DFT results

Crystal; Symmetry; Method; First-step weight loss due to O2 release [%]
monoclinic As2O7W; C2, #5; r2SCAN+U; 3.6